Computed values

Formula; Symmetry; Case; Functional; Remark; Result
Zn₅MgS₃Se₃; P3m1; -1.2% biaxial strain in the (0001) plane; GGA-PBEsol; -; "lowest ω_opt(Γ) (< 0 if imaginary) 29.89 cm⁻¹; average electronic part of the relative permittivity 6.255; n_avg (long-wavelength limit, mean over directions) 2.501; double refraction (n_e − n_o) -0.006"
NaZr2N3; P-3m1; interstitial H; r²SCAN; may include the filling of a band; H–host binding energy for a single guest atom -0.87 eV